Computed values

orthorhombic Ba3Cu2Ge2 [#71], (001)-oriented surface
functional: r2SCAN+rVV10
surface energy: 0.42 J m-2